Simulation summary

Q: What does r2SCAN+rVV10 give for C11H7O3Re [P-1]?
A: The mean electron mass is 9.00 m_e.